GaAlAsBi in I212121 (+2% biaxial strain in the (001) plane) was studied in LDA, where its theoretical band gap equals 0.00 eV.